Formula  Symmetry  Functional  Result
GaSr2AsTe5  Cmc21  r2SCAN+rVV10  principal EFG component V_zz at the Ga site -2.28 ×10²¹ V/m²; electric field gradient asymmetry η at the gallium nucleus 0.87; absolute value of eQV_zz/h at the gallium nucleus 9.42 MHz; highest-frequency Ga NQR line 5.26 MHz; principal EFG component V_zz at the As site -6.11 ×10²¹ V/m²; electric field gradient asymmetry η at the arsenic nucleus 0.33
Ba4SbS2  Cmcm  r2SCAN+rVV10  principal EFG component V_zz at the Sb site -13.0 ×10²¹ V/m²; electric field gradient asymmetry η at the antimony nucleus 0.55; absolute value of eQV_zz/h at the antimony nucleus 170 MHz; highest-frequency Sb NQR line 48.6 MHz; principal EFG component V_zz at the S site 0.83 ×10²¹ V/m²; electric field gradient asymmetry η at the sulfur nucleus 0.62